wurtzstannite Cu$_{2}$CdGeS$_{4}$ / derived from a search for surface states (r²SCAN) / share of the crystal's semilocal gap that the face keeps: 100 %